Simulation summary

Q: What does AM05 give for ordered Pb₂SnSTe₁.₅Se₀.₅ (space group C2, no. 5)?
A: The conventional cell volume (24 atoms) is 707.3 Å³.

Task: estimate the r2SCAN+rVV10 result for HfI₂Br₂ (space group P2/c, no. 13).
Answer: volume of the conventional unit cell 364.5 Å³, number of atoms in the cell 10 and volume per atom 36.45 Å³

Q: What does DFT-HSE06 give for HfTiMoPd (space group P4mm)?
A: The unit cell volume is 67.65 Å³, the number of formula units Z is 1 and the volume per atom is 16.91 Å³.

Task: estimate the PET-MAD-S 1.6 (machine-learned potential) result for Li₂Au (space group I4/mcm, no. 140).
Answer: conventional cell volume (Z = 4) 211.6 Å³ and volume per atom 17.63 Å³

Task: estimate the r2SCAN+rVV10 result for ZrVSe₄ (space group C2/m, no. 12).
Answer: unit cell volume (12 atoms) 277.2 Å³

Task: estimate the DFT-r2SCAN result for ScMgNiCu (space group F4̄3m, no. 216).
Answer: unit cell volume (16 atoms) 245.1 Å³

Task: estimate the PBEsol+D3(BJ) result for Ca4P2O (space group I4/mmm).
Answer: unit cell volume 285.6 Å³ and number of formula units Z 2

Q: What does HISS give for MoCo₃Si₄ (space group R3, no. 146)?
A: The cell volume V (hexagonal axes, 24 atoms) is 275.3 Å³.

Task: estimate the DFT-r2SCAN result for Ti₂NbCu₁₂ (space group I4/m, no. 87).
Answer: unit-cell volume 375.0 Å³, number of formula units Z 2 and volume per atom 12.50 Å³

Task: estimate the SevenNet-0 (machine-learned potential) result for RbLiZnSe₂ (space group I4̄m2, no. 119).
Answer: unit cell volume (Z = 2) 254.9 Å³ and volume per atom 25.49 Å³

Task: estimate the DFT-r2SCAN result for Na₂PdH₄ (space group I4/mmm, no. 139).
Answer: volume of the unit cell (14 atoms) 153.4 Å³

Q: What does rev-vdW-DF2 give for Nb2Ta (space group C2/m)?
A: The unit-cell volume (Z = 2) is 107.3 Å³ and the volume per atom is 17.88 Å³.

Q: What does PET-OMat-S (machine-learned potential) give for MoAl₅ (space group P6₃22, no. 182)?
A: The cell volume (12 atoms) is 184.5 Å³.

Task: estimate the r2SCAN+rVV10 result for La₅YAs₆ (space group C2/m, no. 12).
Answer: unit cell volume (24 atoms) 686.6 Å³

Q: What does DFT-HSE06 give for ordered TiSi₀.₅Ge₀.₅ (space group P2/m, no. 10)?
A: The unit cell volume (4 atoms) is 60.73 Å³.

Task: estimate the DFT-r2SCAN result for Be₂InF₇ (space group C2/m, no. 12).
Answer: unit-cell volume 653.2 Å³, number of formula units Z 4 and volume per atom 16.33 Å³

Q: What does DFT-HSE06 give for BaSe (space group Pm-3m)?
A: The volume of the conventional unit cell is 62.38 Å³, the number of atoms in the cell is 2 and the volume per atom is 31.19 Å³.

Task: estimate the r2SCAN+rVV10 result for Pb4AtI7 (space group Cm).
Answer: unit cell volume (24 atoms) 1025 Å³

Task: estimate the DFT-PBE result for AgAsS2 (space group R-3m).
Answer: unit-cell volume (hexagonal axes, Z = 3) 230.7 Å³ and volume per atom 19.22 Å³

Task: estimate the DFT-r2SCAN result for Gd2CBr (space group P63/mmc).
Answer: volume of the unit cell 172.5 Å³, number of formula units Z 2 and volume per atom 21.56 Å³

Q: What does DFT-PBE give for wurtzite GaP (space group P63mc)?
A: The unit cell volume is 83.36 Å³, the number of formula units Z is 2 and the volume per atom is 20.84 Å³.

Task: estimate the DFT-HSE06 result for Cu4TiS4 (space group R3m).
Answer: volume of the unit cell (hexagonal axes, Z = 3) 502.7 Å³ and volume per atom 18.62 Å³

Q: What does DFT-r2SCAN give for Co₂Pd₁₁In₃S₂ (space group I4/mmm, no. 139)?
A: The unit cell volume is 549.7 Å³, the number of formula units Z is 2 and the volume per atom is 15.27 Å³.

Q: What does DFT-r2SCAN give for BaCo4B4 (space group P42/n)?
A: The unit cell volume is 199.1 Å³ and the number of formula units Z is 2.